Simulation summary

At the r²SCAN+rVV10 level, C5H16NO5P (P-1) shows a per-atom electron population of the occupied C(2p) states of 3.0, an occupied C 2p band centre relative to the VBM of -4.73 eV, a per-atom electron population of the occupied H(1s) states of 0.6, an occupied H 1s band centre relative to the VBM of -5.16 eV, a per-atom electron population of the occupied P(3p) states of 1.1 and an occupied P 3p band centre relative to the VBM of -4.92 eV.
At the r²SCAN+U level, NaCo2(SeO4)2(OH)·H2O (Cm) shows a per-atom electron population of the occupied Co(3d) states of 7.2, an occupied Co 3d band centre relative to the VBM of -2.36 eV, a per-atom electron population of the occupied H(1s) states of 0.3, an occupied H 1s band centre relative to the VBM of -7.53 eV, a per-atom electron population of the occupied Se(4p) states of 1.4 and an occupied Se 4p band centre relative to the VBM of -6.42 eV.
At the r2SCAN meta-GGA level, Ti2V2C3 (C2/m) shows a per-atom electron population of the occupied Ti(3d) states of 2.8, an EF-referenced center of mass of the occupied Ti 3d partial DOS of -2.99 eV, a per-atom electron population of the occupied V(3d) states of 3.8, an EF-referenced center of mass of the occupied V 3d partial DOS of -2.78 eV, a per-atom electron population of the occupied C(2p) states of 3.3 and an EF-referenced center of mass of the occupied C 2p partial DOS of -3.96 eV.
At the r2SCAN meta-GGA level, half-Heusler MnPdSb shows a per-atom electron population of the occupied Sb(5p) states of 3.8 and an EF-referenced center of mass of the occupied Sb 5p partial DOS of -3.39 eV.
At the r2SCAN meta-GGA level, VW6Mo (Cmmm) shows a per-atom electron population of the occupied V(3d) states of 3.9, an EF-referenced center of mass of the occupied V 3d partial DOS of -1.98 eV, a per-atom electron population of the occupied W(5d) states of 4.9, an EF-referenced center of mass of the occupied W 5d partial DOS of -3.00 eV, a per-atom electron population of the occupied Mo(4d) states of 5.2 and an EF-referenced center of mass of the occupied Mo 4d partial DOS of -3.04 eV.
At the r2SCAN meta-GGA level, Rh4Zn3Ge (I4/mmm) shows a per-atom electron population of the occupied Ge(4p) states of 2.9 and an EF-referenced center of mass of the occupied Ge 4p partial DOS of -4.61 eV.
At the r²SCAN+U level, CaFe(SO4)2 (C2/m) shows a per-atom electron population of the occupied Fe(3d) states of 6.1, an occupied Fe 3d band centre relative to the VBM of -3.39 eV, a per-atom electron population of the occupied S(3p) states of 1.2, an occupied S 3p band centre relative to the VBM of -7.78 eV, a per-atom electron population of the occupied O(2p) states of 5.0 and an occupied O 2p band centre relative to the VBM of -4.55 eV.
According to r2SCAN meta-GGA, Mn4AuAlC2 (P-6m2) has a per-atom electron population of the occupied C(2p) states of 3.4 and an EF-referenced center of mass of the occupied C 2p partial DOS of -5.41 eV.